DFT results

[r²SCAN] cubic SrCa3Cu in Pm-3m, #221: field gradient Vzz (Sr) = 0.00 ×10²¹ V/m², field gradient Vzz (Cu) = 0.00 ×10²¹ V/m²
[r²SCAN] orthorhombic Sc4SiCSb in Cmcm, #63: field gradient Vzz (Si) = -1.67 ×10²¹ V/m², field gradient's asymmetry (Si) = 0.03, field gradient Vzz (C) = 0.71 ×10²¹ V/m², field gradient's asymmetry (C) = 0.02, field gradient Vzz (Sb) = -7.28 ×10²¹ V/m², field gradient's asymmetry (Sb) = 0.17
[r2SCAN+U] Mn3Cr2O8 in C2/m: field gradient Vzz (Cr) = 3.54 ×10²¹ V/m², field gradient's asymmetry (Cr) = 0.10, quadrupole coupling size (Cr) = 12.8 MHz, highest NQR line (Cr) = 6.43 MHz
[r2SCAN+rVV10] tetragonal Cs2KCd2Cl7 in I4/mmm, #139: field gradient Vzz (Cs) = -1.58 ×10²¹ V/m², field gradient's asymmetry (Cs) = 0.00, quadrupole coupling size (Cs) = 0.131 MHz, highest NQR line (Cs) = 0.028 MHz, field gradient Vzz (K) = 0.19 ×10²¹ V/m², field gradient's asymmetry (K) = 0.00
[r²SCAN] La2Ni3AgSb4 in P-4m2: field gradient Vzz (La) = -1.29 ×10²¹ V/m², field gradient's asymmetry (La) = 0.89, quadrupole coupling size (La) = 6.41 MHz, highest NQR line (La) = 1.26 MHz, field gradient Vzz (Ag) = -1.08 ×10²¹ V/m², field gradient's asymmetry (Ag) = 0.00
[r²SCAN] tetragonal EuAcMg2 in P4/mmm, #123: field gradient Vzz (Mg) = -0.15 ×10²¹ V/m², field gradient's asymmetry (Mg) = 0.10, quadrupole coupling size (Mg) = 0.703 MHz, highest NQR line (Mg) = 0.210 MHz
[r2SCAN+rVV10] monoclinic C7HClKNO4 in P2_1/c, #14: field gradient Vzz (K) = -0.78 ×10²¹ V/m², field gradient's asymmetry (K) = 0.92, quadrupole coupling size (K) = 1.14 MHz, highest NQR line (K) = 0.648 MHz, field gradient Vzz (N) = -7.17 ×10²¹ V/m², field gradient's asymmetry (N) = 0.39
[r2SCAN+rVV10] Sr4AsNTe in Cmcm: field gradient Vzz (As) = -5.79 ×10²¹ V/m², field gradient's asymmetry (As) = 0.03, quadrupole coupling size (As) = 43.5 MHz, highest NQR line (As) = 21.8 MHz, field gradient Vzz (N) = 2.36 ×10²¹ V/m², field gradient's asymmetry (N) = 0.10
[r²SCAN] monoclinic La2Pt2Ga in C2/c, #15: field gradient Vzz (La) = 9.61 ×10²¹ V/m², field gradient's asymmetry (La) = 0.88, quadrupole coupling size (La) = 47.9 MHz, highest NQR line (La) = 9.40 MHz, field gradient Vzz (Ga) = -1.15 ×10²¹ V/m², field gradient's asymmetry (Ga) = 0.62
[r²SCAN] NiPd3Cu6 in P21/m: field gradient Vzz (Ni) = -0.96 ×10²¹ V/m², field gradient's asymmetry (Ni) = 0.31, quadrupole coupling size (Ni) = 3.77 MHz, highest NQR line (Ni) = 1.91 MHz
[r²SCAN] triclinic Ti2Ta2Nb5 in P-1, #2: field gradient Vzz (Ti) = 1.00 ×10²¹ V/m², field gradient's asymmetry (Ti) = 0.98, quadrupole coupling size (Ti) = 5.96 MHz, highest NQR line (Ti) = 1.15 MHz, field gradient Vzz (Ta) = -5.28 ×10²¹ V/m², field gradient's asymmetry (Ta) = 0.47
[r2SCAN+rVV10] monoclinic Cs2Sc2TiS6 in C2/m, #12: field gradient Vzz (Cs) = -16.4 ×10²¹ V/m², field gradient's asymmetry (Cs) = 0.04, quadrupole coupling size (Cs) = 1.36 MHz, highest NQR line (Cs) = 0.292 MHz, field gradient Vzz (Sc) = 0.22 ×10²¹ V/m², field gradient's asymmetry (Sc) = 0.53